Computed values

At the r2SCAN+U level, Mg₂ZnMnO₄ in #121 (600 K) shows a lattice thermal conductivity of 16 W/mK, an isotopically pure lattice thermal conductivity of 17 W/mK, a polycrystalline lattice thermal conductivity (100 nm grain size) of 11 W/mK, a phonon thermal diffusivity of 5.2 mm²/s, a constant-volume heat capacity of 3.16 MJ/(m³ K) and a specific-heat-weighted anharmonic phonon linewidth in percent of frequency of 2.0. According to r2SCAN+rVV10, SbF5 in C2/c has a compression modulus of 21 GPa. At the r²SCAN level, ScPt3Zn2 in P4/mmm shows an electric field gradient Vzz at Sc of -2.94 ×10²¹ V/m², an EFG asymmetry parameter η at the Sc site of 0.00, an abs(CQ) for Sc of 15.7 MHz, a highest NQR transition frequency for Sc of 3.35 MHz, an electric field gradient Vzz at Zn of -0.70 ×10²¹ V/m² and an EFG asymmetry parameter η at the Zn site of 0.00. At the r2SCAN+rVV10 level, AgScSnTe3 in P21/m shows a pressure derivative of the band gap of -63.5 meV/GPa, a theoretical volumetric deformation potential of the energy gap of 2.91 eV, a theoretical derivative of the smallest direct gap with respect to ln V of 2.38 eV and an inverse volume compressibility of 45.8 GPa. According to HSE06+D3, AgHg₂AlSe₄ in #121 has an average volume per atom of 25.8 Å³/atom. According to HSE06, BaRhNbO₆ in #5 has a theoretical band gap of 1.87 eV. At the r2SCAN + SOC level, TlCrVCl₆ in #163 shows a V orbital magnetic moment (spin quantization axis along c) of -0.026 μB and an orbital magnetic moment of vanadium with spins along [1 1̄ 0] of -0.026 μB. At the SCAN+rVV10 level, Heusler VCo₂Al shows an average volume per atom of 11.5 Å³/atom.